Task: estimate the GGA-PBEsol result for Na4Br3Cl (Pm-3m, No. 221).
Answer: cell volume 201.4 Å³, number of formula units Z 1 and volume per atom 25.18 Å³

Task: estimate the r²SCAN+U result for Ruddlesden-Popper Sr3Fe2O6.
Answer: volume of the unit cell 304.3 Å³ and number of formula units Z 2

Q: What does r²SCAN give for D022-MgAl3?
A: The volume of the unit cell (8 atoms) is 138.7 Å³ and the volume per atom is 17.34 Å³.

Q: What does PET-MAD-S 1.6 (machine-learned potential) give for Sn5CdTe3Se3 (P1, No. 1)?
A: The cell volume (12 atoms) is 365.4 Å³.

Task: estimate the r²SCAN result for Ba2Ca2As2O (I4/mmm, No. 139).
Answer: unit-cell volume (14 atoms) 377.4 Å³

Q: What does PET-OMAD-S (machine-learned potential) give for PdGa5 (I4/mcm, No. 140)?
A: The unit-cell volume (24 atoms) is 405.0 Å³.

Task: estimate the r²SCAN result for Zr3Ru4Ga (P4/mmm, No. 123).
Answer: cell volume V (Z = 1) 131.2 Å³

Task: estimate the PET-MAD-S 1.6 (machine-learned potential) result for Mg4Pd3Cu (Cmmm, No. 65).
Answer: conventional cell volume (Z = 4) 497.9 Å³

Task: estimate the r²SCAN result for Pr2PtO4 (Cmce, No. 64).
Answer: cell volume V (28 atoms) 419.2 Å³

Q: What does DFT-LDA give for Al5GaNP2As3 (Cm, No. 8)?
A: The conventional cell volume (24 atoms) is 460.8 Å³.

Task: estimate the HSE result for β-BaZrP2O8.
Answer: unit cell volume (Z = 1) 183.1 Å³

Q: What does r²SCAN give for Sc7O6N2 (P-1)?
A: The unit cell volume (15 atoms) is 173.4 Å³.

Task: estimate the r²SCAN result for LaMoSiH (P4/nmm, No. 129).
Answer: cell volume 141.1 Å³ and number of atoms in the cell 8

Q: What does r²SCAN give for Li3H2At (I4/mmm, No. 139)?
A: The unit cell volume is 185.0 Å³ and the number of formula units Z is 2.

Q: What does r²SCAN+rVV10 give for Mn2V3AlS8 (R-3m)?
A: The unit cell volume (hexagonal axes) is 774.9 Å³ and the number of atoms in the cell is 42.

Task: estimate the r²SCAN result for Ni2PtSn (Fm-3m).
Answer: conventional cell volume 221.6 Å³ and number of formula units Z 4